DFT results

r2SCAN run on TiNi3Al2 in P-3m1, No. 164 finished: real part of the dielectric function at 633 nm = 5.3, dielectric loss factor ε″ at 633 nm wavelength = 15
r²SCAN+rVV10 with HSE06 band edges run on InBr3 (indium(III) bromide) in R-3, No. 148, indium self-interstitial (remark: further charges may be stable) finished: N_unpaired (q = +3) = 0.00, N_unpaired (q = +2) = 1, N_unpaired (q = +1) = 0.00, N_unpaired (q = -1) = 0.00
r²SCAN+rVV10 run on Sr2ZrSe4 in Pbam finished: magnetization M = 0.00 Bohr magnetons per atom
r2SCAN run on ZrNi2Ge2 in P4/nmm finished: DOS(EF) = 0.40 per eV per atom
r2SCAN run on Hf2CuN in Cmcm, No. 63 finished: stiffness coefficient c11 = 333 GPa, stiffness coefficient c12 = 96.2 GPa, stiffness coefficient c13 = 105 GPa, stiffness coefficient c22 = 307 GPa, stiffness coefficient c23 = 104 GPa, stiffness coefficient c33 = 382 GPa
r2SCAN run on Pd8AlGe2 in C2/m, No. 12 finished: Fermi-level DOS projected onto Pd 4d orbitals (per eV per Pd atom) = 0.29, Fermi-level DOS projected onto Al 3p orbitals (per eV per Al atom) = 0.43, Fermi-level DOS projected onto Ge 4s orbitals (per eV per Ge atom) = 0.12, Fermi-level DOS projected onto Ge 4p orbitals (per eV per Ge atom) = 0.43
r2SCAN run on ordered CaAg2In0.5Ga1.5 in P-4m2, No. 115 finished: Fermi-level DOS projected onto Ca 3d orbitals (per eV per Ca atom) = 0.46, Fermi-level DOS projected onto Ag 4d orbitals (per eV per Ag atom) = 0.074, Fermi-level DOS projected onto In 5s orbitals (per eV per In atom) = 0.065, Fermi-level DOS projected onto In 5p orbitals (per eV per In atom) = 0.44, Fermi-level DOS projected onto Ga 4s orbitals (per eV per Ga atom) = 0.054, Fermi-level DOS projected onto Ga 4p orbitals (per eV per Ga atom) = 0.71
r²SCAN with HSE06 band edges run on Bi2(SeO3)3 (bismuth selenite) in P21/c, No. 14, bismuth self-interstitial, growth conditions giving the lowest defect formation energy (remark: further charges may be stable) finished: midgap formation energy = 3.08 eV